PBEsol gives silver gallium sulfide (AgGaS2) (space group I-42d) (lattice fixed to that of AgGaSe2) a me* of 0.09 m_0.